DFT results

1. Mo<sub>3</sub>Fe<sub>8</sub>Ir [P3m1, No. 156]: r²SCAN Ir local moment 0.39 μB
2. Sr<sub>3</sub>Ru<sub>4</sub>O<sub>12</sub> [I4/mmm, No. 139]: r²SCAN Ru local moment 1.32 μB